Compound & Symmetry & Case & Functional & Result \\
\hline
Pt$_{2}$Al$_{3}$ & No. 164 & Y$_{Pt}$, substitution level 1/12 & DFT-HSE06 & density of states N(E) averaged over approximately E$_{F}$ ± 0.4 eV 0.148 states/eV per atom \\
Y2Ir2Cu & Immm & - & N12 & V/N 19.1 Å^3/atom \\
Cs$_{3}$K$_{2}$HgF$_{9}$ & No. 164 & - & DFT-HSE06 & computed energy gap 1.11 eV \\
InGa$_{4}$As$_{2}$Sb$_{3}$ & No. 160 & [0001] axis strained uniaxially by -0.75% & r²SCAN+SOC & density of states N(E) averaged over approximately E$_{F}$ ± 0.2 eV 0.017 states/eV per atom \\
SrMg$_{6}$Al$_{2}$ & No. 123 & - & DFT-r2SCAN & shear modulus μ 24.8 GPa; elastic modulus 61.8 GPa; transverse contraction ratio 0.24; density ρ 2.18 g cm⁻³; inverse volume compressibility 40.3 GPa; universal elastic anisotropy (A$_{U}$) 1.5 \\
calcium selenogallate & No. 70 & (112) facet & the study of adsorption in HSE06 (starting from r²SCAN's structures) & adsorption energy E$_{ads}$ of O at the HSE06 level 1.50 eV; adsorption energy E$_{ads}$ of S at the HSE06 level 0.58 eV; ΔΔE_ads(O − S) from HSE06 hybrid DFT 0.93 eV \\
ordered Cd$_{0.25}$Zn$_{0.75}$Se & No. 215 & Cd 3d5/2 core electrons & DFT-HSE06 & binding energy E$_{B}$ (E$_{VBM}$ = 0) 401.73 eV \\
ordered GeSe$_{0.25}$Te$_{0.75}$ & No. 6 & - & DFT-PBEsol & Hill shear modulus 32.63 GPa; modulus of elasticity (Hill average) 78.71 GPa; isotropic Poisson ratio (VRH) 0.206; longitudinal wave velocity of the polycrystalline aggregate 3.769 km/s; polycrystalline shear wave velocity 2.293 km/s \\
KTlWF$_{6}$ & No. 163 & - & r²SCAN+U & effective mass of electrons 29.00 m0 \\
AlCoIrNi & No. 47 & - & DFT-PBEsol & density ρ 11.66 g cm⁻³; average nearest-neighbor distance 2.559 Å; cell length a 3.583 Å; b-axis lattice constant 3.654 Å; cell length c 3.663 Å; average of the 12 shortest interatomic distances from the Ir site 2.569 Å \\
GdMn$_{2}$O$_{5}$ & No. 55 & - & r²SCAN+U & root-mean-square displacement of Gd along one axis at 0 K 0.030 Å; root-mean-square displacement of Mn along one axis at 0 K 0.035 Å; root-mean-square displacement of O along one axis at 0 K 0.052 Å \\
YCoNi4 & F-43m & - & DFT-r2SCAN & density ρ 8.02 g cm⁻³; energy above the convex hull of competing phases 123 meV per atom; energy of cohesion 4.72 eV/atom; DOS at the Fermi level 0.77 per eV per atom \\